Calculated properties

With r²SCAN+rVV10, we obtain for filled skutterudite EuOs4Sb12 an incompressibility of 111 GPa.

With r²SCAN, we obtain for DyBeGe in P-6m2 an incompressibility of 97 GPa.